## RbPO₃ (rubidium metaphosphate) in P2₁2₁2₁
DFT (r2SCAN) results
density: 3.30 g/cm³
energy above competing phases: -83 meV/atom
cohesive energy: 4.98 eV/atom

## ScCoZn₁₁ in C2/m
DFT (r2SCAN) results
density: 7.33 g/cm³

## CaCo₃B in Pm3̄m
DFT (r2SCAN) results
remark: doubtful: the cell's symmetry or starting geometry may have kept it from a lower structure
density: 5.807 g/cm³
mean distance to the nearest neighbour: 2.178 Å
lattice constant a: 4.023 Å
mean distance from the Co site to its first shell of neighbours: 2.012 Å

## YCuO₃ in P6₃cm
DFT (r2SCAN) results
density: 5.46 g/cm³

## Au₂GeSe₃ in P31m
DFT (PBEsol) results
density: 7.647 g/cm³
mean distance to the nearest neighbour: 2.498 Å
lattice constant a: 7.248 Å
lattice constant c: 6.716 Å
shortest distance from Au to another atom: 2.486 Å

## Yb₂HfTa₂C₅ in P2/m
DFT (r2SCAN) results
density: 12.19 g/cm³
energy above competing phases: 57 meV/atom
cohesive energy: 7.04 eV/atom
states at Fermi level: 0.59 per eV per atom

## Ca₁₂YFe₃Al₄Zr₈Si₄O₄₈ in C2
r2SCAN+U results
density: 4.07 g/cm³
energy above competing phases: 15 meV/atom

## Ir2NiCuAl4 in Amm2
DFT (r2SCAN) results
density: 9.847 g/cm³
mean distance to the nearest neighbour: 2.531 Å
lattice constant a: 4.225 Å
lattice constant b: 5.755 Å
lattice constant c: 8.526 Å
mean distance from the Ir site to its 14 nearest neighbours: 2.729 Å

## Ba₃CoO₅ in P4/ncc
DFT (r2SCAN) results
density: 5.90 g/cm³
energy above competing phases: -13 meV/atom
cohesive energy: 5.17 eV/atom

## NbMoO₄ in Cmmm
r2SCAN+U+rVV10 results
density: 5.89 g/cm³
energy above competing phases: 14 meV/atom

## Bi₂NiHfO₆ in Pc
r2SCAN+U+rVV10 results
density: 9.43 g/cm³
energy above competing phases: 39 meV/atom

## CrPt₃ in I4/mmm, AFM, alternating (100) planes
DFT (PBEsol) results
density: 18.40 g/cm³
mean distance to the nearest neighbour: 2.716 Å

## Hf₂WAu in P4/mmm
DFT (r2SCAN) results
density: 16.30 g/cm³
mean distance to the nearest neighbour: 2.878 Å
lattice constant a: 3.376 Å
lattice constant c: 6.595 Å
mean distance from the W site to its 8 nearest neighbours: 2.855 Å

## ThOsSb₃ in Pbcm
DFT (r2SCAN) results
density: 10.50 g/cm³
cohesive energy: 4.83 eV/atom
states at Fermi level: 0.48 per eV per atom

## Ca₂Gd₂O₅ in P6₃/mmc
DFT (r2SCAN) results
density: 5.24 g/cm³
energy above competing phases: 139 meV/atom
cohesive energy: 6.29 eV/atom

## Li₃Cu₃SeS₂ in Cmcm
r2SCAN+rVV10 results
density: 4.32 g/cm³
energy above competing phases: 89 meV/atom
cohesive energy: 3.66 eV/atom

## non-crystalline Al–B–Si–O (25.8 at.% Al, 9 at.% B, 4.3 at.% Si and 60.9 at.% O)
r2SCAN+rVV10 results
remark: a learned potential made the glass
density: 2.817 g/cm³
Young's modulus: 119.013 GPa
mean coordination of the cations: 4.188
mean bond length: 1.716 Å
formation energy: -3.016 eV/atom

## HfZn2Al in P4/mmm
DFT (r2SCAN) results
density: 8.66 g/cm³
energy above competing phases: -10 meV/atom
cohesive energy: 3.58 eV/atom
states at Fermi level: 0.27 per eV per atom

## Ge₂₃O₄₄(PO₄) in C2
r2SCANh results
density: 4.20 g/cm³

## TiGeO₄ in Pmn2₁
DFT (r2SCAN) results
density: 5.18 g/cm³
energy above competing phases: 11 meV/atom
cohesive energy: 5.88 eV/atom

## Ca3TbAlTi3O12 in R3
B3LYP results
density: 4.37 g/cm³
energy above competing phases: 103 meV/atom

## SrRh₂O₄ in I4₁/amd, treated as non-magnetic
DFT (r2SCAN) results
density: 6.70 g/cm³
cohesive energy: 4.97 eV/atom

## MnInF₃ in Pm3̄m
r2SCAN+U results
density: 4.94 g/cm³
energy above competing phases: 60 meV/atom

## Ga₂Al₂N₃Sb in Amm2
DFT (r2SCAN) results
density: 4.662 g/cm³
mean distance to the nearest neighbour: 1.990 Å
lattice constant a: 3.208 Å
lattice constant b: 7.736 Å
lattice constant c: 10.25 Å
mean distance from the N site to its 4 nearest neighbours: 2.074 Å

## Mg₉PdSi₁₀P₂₀ in P1
DFT (r2SCAN) results
density: 2.47 g/cm³
energy above competing phases: 27 meV/atom
cohesive energy: 3.83 eV/atom

## Nb₅Fe in P4/mmm
DFT (r2SCAN) results
density: 8.50 g/cm³

## MgHgTe2 in R3m
r2SCAN+rVV10 results
density: 5.86 g/cm³
energy above competing phases: 11 meV/atom
cohesive energy: 2.48 eV/atom

## amorphous Si54B35Ti11 oxide
r2SCAN+rVV10 results
remark: a learned potential made the glass
density: 2.278 g/cm³
Young's modulus: 50.4 GPa
mean coordination of the cations: 3.72
mean bond length: 1.574 Å
formation energy: -2.85 eV/atom

## MnHf₃Te₄ in P3̄m1, treated as non-magnetic
r2SCAN+rVV10 results
density: 8.50 g/cm³
cohesive energy: 4.55 eV/atom
states at Fermi level: 0.637 per eV per atom

## non-crystalline Ti–Nb–Zn–O (23.7 at.% Ti, 6.3 at.% Nb, 3.3 at.% Zn and 66.6 at.% O)
r2SCAN+rVV10 results
remark: a learned potential made the glass
density: 4.232 g/cm³
Young's modulus: 117.244 GPa
mean coordination of the cations: 5.590
mean bond length: 1.952 Å
formation energy: -3.086 eV/atom

## MnPd₄H in C222
DFT (r2SCAN) results
density: 10.23 g/cm³
energy above competing phases: 21 meV/atom
cohesive energy: 3.93 eV/atom
states at Fermi level: 0.55 per eV per atom

## Sc₂PdAl in P4/mmm
DFT (r2SCAN) results
density: 4.97 g/cm³
energy above competing phases: 15 meV/atom
states at Fermi level: 0.41 per eV per atom